Formula & Case & Functional & Pair binding energy for Al$_{\mathrm{Hf}}^{-1}$ + Mg$_{\mathrm{Hf}}^{-2}$ → (Al$_{\mathrm{Hf}}$–Mg$_{\mathrm{Hf}}$)$^{-3}$ (positive = bound) [eV] \\
\hline
monoclinic HfO$_2$ & Mg$_{\mathrm{Hf}}$-Al$_{\mathrm{Hf}}$ pair & HSE06 hybrid DFT & -0.18 \\